Simulation summary

Calculations on MgIn2Se2Te2 (C2) (-2.4% biaxial strain in the (001) plane) with LDA yield an electron band mass of 0.12 m_e.

With LDA, we obtain for the (11-20) surface of Zr2N2S (P-3m1) (3.6 Å film) a surface electron affinity χ of 4.27 eV.

With r²SCAN+rVV10, we obtain for glassy 69.5In2O3·30.5MgO (remark: a learned potential made the glass) a clamped-ion relative permittivity of 4.33 and an εs of 15.4.

With r2SCAN, we obtain for Au3Ba (R-3m, #166) an interband part of Im ε(ω) at a photon energy of 3 eV of 7.3 and an interband part of Im ε(ω) at a photon energy of 5 eV of 5.8.

Calculations on SnTl2CdPo4 (I-42m, #121) with r²SCAN+rVV10 yield a B/G of 1.92, a longitudinal sound velocity of 2.23 km s⁻¹, a shear-wave speed cs of 1.24 km s⁻¹, a mean sound speed of 1.38 km s⁻¹, a Debye temp. of 126 K and a minimum lattice contribution to the thermal conductivity of 0.25 W m-1 K-1.

With r²SCAN+rVV10, we obtain for cubic iron(110)/rhombohedral PtCoO2(01-12) a separation work of 3.56 J/m², a shortest interfacial contact distance of 2.03 Å and a contact potential of -0.08 eV.

Calculations on Ag5Mg7La (Imm2, #44) with r2SCAN yield a mean Bader effective charge QB of La of 1.19 e, a mean Bader effective charge QB of Mg of 1.19 e and a mean Bader effective charge QB of Ag of -1.87 e.

With r²SCAN+rVV10, we obtain for SnPdSe3 (C2/m, #12) (300 K) a median vg of heat-carrying phonons along the direction of lowest κ of 0.73 km s⁻¹ and a median relaxation time τ of the heat carriers in the most thermally resistive direction of 26 ps.

With HSE06+SOC, we obtain for ordered ZnSn0.5Si0.5P2 (I-4, #82) an undoped a-axis Seebeck coefficient at 900 K of 113 μV K⁻¹.

Calculations on melt-quenched amorphous Ti70Zr22Cu8 with r2SCAN (remark: a learned potential made the glass; this method failed its lab check) yield a κ_tot(300 K) of 4.71 W m-1 K-1, a κe at 300 K of 3.96 W m-1 K-1 and a lattice component of the thermal conductivity at 300 K of 0.75 W m-1 K-1.

With r²SCAN+rVV10, we obtain for the (10-12) surface of SrCaAu2As2 (P-3m1) a work function φ of 3.53 eV.

With PET-MAD-S 1.6 (machine-learned potential), we obtain for ScLaRb2S4 (P-3m1, #164) a C44 of 25.39 GPa, a Hill-averaged Poisson ratio of 0.248, a polycrystalline longitudinal sound velocity of 4.657 km s⁻¹, a vt (polycrystal) of 2.694 km s⁻¹ and a Debye temperature from elastic constants of 294.9 K.

With r²SCAN+rVV10, we obtain for C10H4S4 (C2221) an electron effective mass along the c axis of 5.2 m_e, a me*[100] of 9.2 m_e and a me*[010] of 14 m_e.

With r²SCAN+rVV10, we obtain for the (100) surface of TiWO4 (C2/m) a γ_surf of 1.49 J/m².

Calculations on Sr4NiSb3O12 (Im-3m) with r²SCAN+U yield a N(EF) of 0.11 per eV per atom.

Calculations on AcCe2Cs3Se6 (C2/m, #12) with r²SCAN+rVV10 yield a 5f orbital population per Ac atom (occupied states) of 0.4, a DOS-weighted average of E − E_VBM over occupied Ac 5f states of -2.26 eV, a 4p orbital population per Se atom (occupied states) of 4.8 and a DOS-weighted average of E − E_VBM over occupied Se 4p states of -2.47 eV.

Calculations on the 193Ir Mössbauer spectrum of Ir2ZnIn (P4/mmm) with r2SCAN yield an Ir Mössbauer isomer shift with respect to iridium metal of -1.43 mm/s.

Calculations on half-Heusler HfNiSn (F-43m) (at 600 K) with r2SCAN yield a percentage ratio of third-order to harmonic forces under classical thermal sampling of 17, a percentage contribution of four-phonon processes to the scattering of heat-carrying phonons of 7 and a wave-like tunneling share of κL in percent of 1.

With HSE06, we obtain for V on Zr's site in amorphous Zr2Al2O7 (mean over sites) (remark: this method missed its lab check; a learned potential made the glass) a vertical charge transition level above the VBM, charge -1 to 0 of 1.52 eV, a vertical CTL (-1 → 0) depth from the CBM of 3.76 eV, a vertical charge transition level above the VBM, charge -2 to -1 of 3.15 eV and a vertical CTL (-2 → -1) depth from the CBM of 2.12 eV.

With PBEsol, we obtain for Sr2P (Fd-3m, #227) an average volume per atom of 40.2 Å3/atom.

Calculations on LuHfZr2N (P4/mmm) with PBEsol yield a ρλ perpendicular to the c-axis of 10.84 10⁻¹⁶ Ω m², a c-axis resistivity–mean free path product of 13.25 10⁻¹⁶ Ω m², a Hill-averaged Poisson ratio of 0.273, a polycrystalline longitudinal sound velocity of 4.766 km s⁻¹, a vt (polycrystal) of 2.664 km s⁻¹ and a Debye temperature from elastic constants of 332.6 K.

With HSE06, we obtain for Ga2GeSe (I-42d, #122) (temperature: 300, grain: 1) a lattice thermal conductivity along the c axis at 300 K (BTE, HSE06) of 8.99 W m-1 K-1.

With r2SCAN, we obtain for Nb3SiS6 (P6322) an average Bader volume per Nb atom of 13.3 Å3, an average Bader volume per Si atom of 10.9 Å3 and an average Bader volume per S atom of 21.9 Å3.

With r²SCAN shifted to the HSE06 gap, we obtain for RuAgF5 (C2/c, #15) an index of refraction for b-polarized light (589 nm) of 1.89, a RI at 589 nm (vibration direction 17° from a) of 1.96 and a n (λ = 589 nm, E at 20° to c) of 2.12.